With DFT-PBEsol, we obtain for Sr3IrC3P2N [Pm] a unit cell volume (20 atoms) of 410.5 Å³.
Calculations on silicon pyrophosphate [P2$_1$/c] with DFT-PBEsol yield a unit cell volume of 189.6 Å³, a number of formula units Z of 2 and a volume per atom of 9.479 Å³.
With DFT (r2SCAN), we obtain for orthorhombic CrVO4 [Cmcm] a unit cell volume of 274.6 Å³ and a number of atoms in the cell of 24.
With DFT (r2SCAN), we obtain for Cu$_3$GeP$_7$ [P2$_1$/m] a unit cell volume of 363.2 Å³ and a number of formula units Z of 2.
With SevenNet-l3i5 (machine-learned potential), we obtain for HfTiCN [P3m1] a unit cell volume (Z = 1) of 44.82 Å³.
With MS2, we obtain for CdAl2S4 [P-42m] a unit cell volume of 157.3 Å³ and a number of formula units Z of 1.
With DFT-PBEsol, we obtain for CoW [P4/mmm] a unit cell volume (Z = 1) of 25.45 Å³.
With PET-MAD-S 1.6 (machine-learned potential), we obtain for fluorite-type barium chloride a unit cell volume of 395.4 Å³ and a number of formula units Z of 4.
Calculations on Sr2Mg2SiGe [Pmc21] with PBE0 yield a unit cell volume of 306.7 Å³ and a number of atoms in the cell of 12.
With DFT (r2SCAN), we obtain for Pb$_2$Be$_2$SSe$_3$ [P3m1] a unit cell volume of 200.4 Å³, a number of formula units Z of 1 and a volume per atom of 25.05 Å³.
Calculations on cubic Laves phase V$_2$Zr with SevenNet-l3i5 (machine-learned potential) yield a unit cell volume (24 atoms) of 397.9 Å³.
With DFT (r2SCAN), we obtain for NiSc$_3$ [Cmcm] a unit cell volume of 330.7 Å³, a number of atoms in the cell of 16 and a volume per atom of 20.67 Å³.
Calculations on tin dioxide [P3$_2$21] with DFT (r2SCAN) yield a unit cell volume of 150.6 Å³ and a number of atoms in the cell of 9.
Calculations on ZnRu$_2$Ge [P4/mmm] with DFT-PBEsol yield a unit cell volume (4 atoms) of 53.28 Å³.
With DFT (r2SCAN), we obtain for Co$_3$CaSi$_2$ [Imma] a unit cell volume (24 atoms) of 325.4 Å³.
Calculations on Hg$_3$Pd$_7$HfCa [Pm] with DFT-PBEsol yield a unit cell volume of 220.5 Å³ and a number of formula units Z of 1.